Computed values

SnP in No. 147 by r2SCAN → net magnetic moment 0.00 μB/formula unit
K2VI4Br2 in No. 12 by r2SCAN+U+rVV10 → net magnetic moment 1.00 μB/formula unit
Ge4ZrNbTi2O16 in No. 23 by PBEsol → net magnetic moment 0.12 μB/formula unit
Nb4Mo2C5 in No. 12 by r2SCAN → net magnetic moment 0.00 μB/formula unit
LiSiBO4 in No. 7 by PBE → net magnetic moment 0.00 μB/formula unit
Zr2FeOs3 in P63/mmc by PBE → net magnetic moment 0.00 μB/formula unit
K4ThO4 in C2/m by r2SCAN+rVV10 → net magnetic moment 0.00 μB/formula unit
Rb4IrO4 in I4/m by HISS (remark: not the ground state) → net magnetic moment 3.00 μB/formula unit